Calculated properties

HgTe [F-43m] by r2SCAN meta-GGA → volume of the conventional unit cell 284.7 Å³, number of formula units Z 4
LaHBr2 [P6_3/mmc] by rev-vdW-DF2 → volume of the conventional unit cell (8 atoms) 202.0 Å³, volume per atom 25.25 Å³
MnRbN2 [Fd-3m] by r2SCAN meta-GGA → volume of the conventional unit cell (Z = 8) 503.4 Å³
IrSiP [Pmn2_1] by PET-OMAD-S (machine-learned potential) → volume of the conventional unit cell 89.38 Å³, number of formula units Z 2
Y5C3As [Pbam] by r2SCAN meta-GGA → volume of the conventional unit cell (Z = 4) 714.2 Å³
Ta2Ni2Mg2O9 [P-3c1] by r2SCAN+U → volume of the conventional unit cell 319.8 Å³, number of atoms in the cell 30
AlTi2C [R3m] by HSE06 hybrid DFT → volume of the conventional unit cell (hexagonal axes) 164.6 Å³, number of formula units Z 3, volume per atom 13.71 Å³
Ni2Pd8Zn [C2/m] by r2SCAN meta-GGA → volume of the conventional unit cell (22 atoms) 311.7 Å³
Sn3S2Se [P-3m1] by PET-OMAD-S (machine-learned potential) → volume of the conventional unit cell 146.8 Å³, number of atoms in the cell 6, volume per atom 24.47 Å³
Zr3Zn [Pmmn] by SevenNet-l3i5 (machine-learned potential) → volume of the conventional unit cell 167.4 Å³, number of atoms in the cell 8
HgCd2MgS2Se2 [Pm] by r2SCAN+D4 → volume of the conventional unit cell (8 atoms) 209.8 Å³
CsRh16Al12As4 [P4/mmm] by r2SCAN meta-GGA → volume of the conventional unit cell (Z = 1) 562.3 Å³